First-principles data

| formula | space group | system | functional | remark | result |
|---|---|---|---|---|---|
| alpha-O₅V₂ | No. 59 | Mo-on-vanadium substitution | HSE06 hybrid DFT | further charges may be stable | ε(0/+1) − E_v 2.40 eV; E_c − ε(0/+1) 0.86 eV |
| As₂GeMg | No. 122 | Sb-on-Ge substitution | r2SCAN with HSE06 band edges | - | ε(0/+1) − E_v 1.23 eV; E_c − ε(0/+1) 0.28 eV |
| r-BS | No. 166 | H at an interstitial site | r2SCAN+rVV10 with HSE06 band edges | - | ε(0/+1) − E_v 1.57 eV; E_c − ε(0/+1) 1.39 eV; ε(-1/0) − E_v 1.72 eV; E_c − ε(-1/0) 1.23 eV |
| As₄BeCdSn₂ | No. 82 | C-on-As substitution | HSE06 hybrid DFT | - | ε(-1/0) − E_v 0.02 eV; E_c − ε(-1/0) 0.81 eV |
| Ag₂F₈Zn₃ | No. 12 | Ag vacancy | r2SCAN with HSE06 band edges | further charges may be stable; Its formation energy is below zero at every Fermi level, so either the crystal takes up this defect in bulk, or a competing phase that would limit it isn't listed | ε(-1/0) − E_v 1.97 eV; E_c − ε(-1/0) 1.63 eV |
| C | Fd-3m | O on C's site next to Sn on C's site | HSE06 hybrid DFT | - | ε(+1/+2) − E_v 0.04 eV; E_c − ε(+1/+2) 5.26 eV; ε(0/+1) − E_v 1.57 eV; E_c − ε(0/+1) 3.73 eV; ε(-1/0) − E_v 3.45 eV; E_c − ε(-1/0) 1.85 eV |
| β-Ga2O3 | C2/m | Be on Ga's site next to Li on Ga's site | PBE0 | the host may rearrange around Be_Ga–Li_Ga(+1) | ε(0/+1) − E_v 1.53 eV |
| rhombohedral BaO₃Ti | - | Ti self-interstitial | r2SCAN with HSE06 band edges | further charges may be stable | ε(+3/+4) − E_v 2.26 eV; ε(+2/+3) − E_v 3.65 eV; E_c − ε(+2/+3) 0.31 eV |
| ordered Mg₀.₁₂₅Zn₀.₈₇₅O | No. 156 | Li-on-Mg substitution | DD-RSH-CAM | further charges may be stable | ε(-1/0) − E_v 1.45 eV; E_c − ε(-1/0) 2.93 eV |
| K8At5Br3 | R-3m | Se on Br's site | r2SCAN+rVV10 with HSE06 band edges | further charges may be stable | ε(-1/0) − E_v 1.70 eV; E_c − ε(-1/0) 2.31 eV |
| HfSiO4 | I41/amd | B on Si's site | HSE06 hybrid DFT | - | ε(0/+1) − E_v 0.65 eV; E_c − ε(0/+1) 6.59 eV; ε(-1/0) − E_v 1.15 eV; E_c − ε(-1/0) 6.09 eV |
| BaHfO₉Si₃ | No. 188 | N-on-O substitution, on the crystallographic 6k site with (x, y, z) = (0.42, 0.28, 0.25) | DD-RSH-CAM | - | ε(-1/0) − E_v 4.40 eV; E_c − ε(-1/0) 4.43 eV |
| C₉H₁₀N₄S₂ | No. 2 | Si-on-N substitution | HSE06 hybrid DFT | - | ε(0/+1) − E_v 1.34 eV; E_c − ε(0/+1) 2.87 eV; ε(-1/0) − E_v 2.47 eV; E_c − ε(-1/0) 1.74 eV |
| monoclinic HfO₂ | No. 14 | Y-on-Hf substitution paired with an In-on-Hf substitution | HSE06 hybrid DFT | the host may rearrange around In_Hf–Y_Hf(0) | ε(-2/0) − E_v 1.17 eV; E_c − ε(-2/0) 4.51 eV |
| Ge₃Mg₂O₈ | No. 12 | Mg vacancy | HSE06 hybrid DFT | - | ε(-2/-1) − E_v 1.83 eV; E_c − ε(-2/-1) 3.48 eV |
| AsCa₈I₄P₃ | No. 166 | Mn-on-Ca substitution, site multiplicity 18, Wyckoff letter h, frac. coords 0.16 0.84 0.6 | HSE06 hybrid DFT | - | ε(0/+1) − E_v 0.09 eV; E_c − ε(0/+1) 2.18 eV |